Simulation summary

Task: estimate the r2SCAN+U result for triclinic V2O3 (P-1).
Answer: VB1–VB2 splitting in the spin channel of the VBM 0.01 eV

Q: What does r2SCAN give for orthorhombic La3CoSn2 (Pnma)?
A: The number of 5d electrons per lanthanum atom in filled states is 2.1, the La 5d-band center vs. EF (occupied states) is -1.72 eV, the number of 4f electrons per lanthanum atom in filled states is 0.1, the La 4f-band center vs. EF (occupied states) is -1.26 eV, the number of 3d electrons per cobalt atom in filled states is 7.8 and the Co 3d-band center vs. EF (occupied states) is -2.01 eV.

Q: What does BEEF-vdW give for monoclinic GeIr2O6 (P21/c) (compare: mixture)?
A: The BEEF-vdW formation energy is -1.020 eV/atom, the BEEF-vdW ensemble standard deviation of the formation energy is 0.244 eV/atom, the spread in the energy relative to the mixture of competing phases is 3 meV/atom and the ensemble fraction with E < E(competing-phase mixture) is 0.00 %.

Task: estimate the HSE06 result for monoclinic Ga2Sc3N5 (C2/m) (remark: without LO-TO splitting).
Answer: highest-frequency Γ mode without LO–TO splitting 701 cm-1

Task: estimate the HSE06 result for C at the N position adjacent to a N-site vacancy (C_N–V_N) in c-BN (remark: C_N–v_N can rearrange into a lower defect).
Answer: net magnetic moment of the defect with charge +2 0 μ_B, net magnetic moment of the defect with charge +1 1 μ_B, net magnetic moment of the defect with charge 0 0 μ_B, net magnetic moment of the defect with charge -1 1 μ_B and net magnetic moment of the defect with charge -2 0 μ_B

Task: estimate the HSE06 result for monoclinic Rb2Ag2SrCl6 (C2/m).
Answer: calculated minimum direct band gap 4.46 eV and calculated band gap including spin-orbit coupling 4.35 eV

Q: What does r2SCAN give for monoclinic SrAu2Sn2 (P21/m)?
A: The absorptive part of the interband relative permittivity at 0.5 eV is 64, the absorptive part of the interband relative permittivity at 0.75 eV is 32, the absorptive part of the interband relative permittivity at 1 eV is 23, the absorptive part of the interband relative permittivity at 1.25 eV is 24, the absorptive part of the interband relative permittivity at 1.5 eV is 17 and the absorptive part of the interband relative permittivity at 2 eV is 11.

Q: What does HSE06 give for cubic SrTiO3?
A: The formation energy is -3.3 eV/atom.
In the lab, SrTiO3 (Pm-3m) shows a formation enthalpy of -1672.4 kJ/mol (298 K).